DFT results

With r2SCAN, we obtain for SrCoAl6 in P4/mmm an average Bader volume per Sr atom of 18.9 Å^3, an average Bader volume per Co atom of 29.2 Å^3 and an average Bader volume per Al atom of 17.2 Å^3.
Calculations on KCu3F8 in C2/m with r2SCAN yield an average Bader volume per K atom of 17.0 Å^3, an average Bader volume per Cu atom of 9.0 Å^3 and an average Bader volume per F atom of 13.2 Å^3.
With r2SCAN, we obtain for Ca2Mg6In3 in P-62m an average Bader volume per Ca atom of 17.4 Å^3, an average Bader volume per Mg atom of 13.7 Å^3 and an average Bader volume per In atom of 58.0 Å^3.
With r2SCAN, we obtain for AuSbAs2 in C2/m an average Bader volume per Au atom of 23.1 Å^3, an average Bader volume per Sb atom of 23.6 Å^3 and an average Bader volume per As atom of 21.7 Å^3.
With r2SCAN, we obtain for KIrAsO6 in P312 an average Bader volume per K atom of 20.6 Å^3, an average Bader volume per Ir atom of 11.0 Å^3, an average Bader volume per As atom of 6.1 Å^3 and an average Bader volume per O atom of 14.6 Å^3.
Calculations on CaInBi in Cmcm with r2SCAN+rVV10 yield an average Bader volume per Ca atom of 16.0 Å^3, an average Bader volume per In atom of 30.5 Å^3 and an average Bader volume per Bi atom of 49.9 Å^3.
With r2SCAN, we obtain for Mn2Ru in Fd-3m an average Bader volume per Mn atom of 11.1 Å^3 and an average Bader volume per Ru atom of 17.5 Å^3.
With r2SCAN, we obtain for NiPtCuIn in F-43m an average Bader volume per Ni atom of 12.5 Å^3, an average Bader volume per Pt atom of 19.5 Å^3, an average Bader volume per Cu atom of 11.6 Å^3 and an average Bader volume per In atom of 14.0 Å^3.
With r2SCAN+rVV10, we obtain for Re3Te4Cl in P-1 an average Bader volume per Re atom of 15.6 Å^3, an average Bader volume per Te atom of 32.0 Å^3 and an average Bader volume per Cl atom of 28.3 Å^3.
With r2SCAN+U, we obtain for BaMn2Si2O7 in C2/c an average Bader volume per Ba atom of 25.1 Å^3, an average Bader volume per Mn atom of 11.3 Å^3, an average Bader volume per Si atom of 2.8 Å^3 and an average Bader volume per O atom of 16.1 Å^3.
Calculations on C4H3CuI2N2 in P2_1/c with r2SCAN+rVV10 yield an average Bader volume per Cu atom of 14.8 Å^3, an average Bader volume per C atom of 10.3 Å^3, an average Bader volume per N atom of 13.3 Å^3, an average Bader volume per H atom of 5.7 Å^3 and an average Bader volume per I atom of 43.3 Å^3.
Calculations on Fr2HgH4 in Pnma with r2SCAN yield an average Bader volume per Fr atom of 45.1 Å^3, an average Bader volume per Hg atom of 29.6 Å^3 and an average Bader volume per H atom of 13.6 Å^3.
With r2SCAN+rVV10, we obtain for MoH5C9O3F3 in P1 an average Bader volume per Mo atom of 12.9 Å^3, an average Bader volume per H atom of 6.1 Å^3, an average Bader volume per C atom of 10.0 Å^3, an average Bader volume per O atom of 19.6 Å^3 and an average Bader volume per F atom of 14.8 Å^3.
With r2SCAN, we obtain for Sr3Ga2S6 in C2/c an average Bader volume per Sr atom of 19.7 Å^3, an average Bader volume per Ga atom of 11.8 Å^3 and an average Bader volume per S atom of 31.6 Å^3.
With r2SCAN, we obtain for Ni6CuZn2 in C2/m an average Bader volume per Ni atom of 11.2 Å^3, an average Bader volume per Cu atom of 11.1 Å^3 and an average Bader volume per Zn atom of 10.6 Å^3.
With r2SCAN, we obtain for ScRuCu4 in F-43m an average Bader volume per Sc atom of 10.1 Å^3, an average Bader volume per Ru atom of 19.3 Å^3 and an average Bader volume per Cu atom of 12.4 Å^3.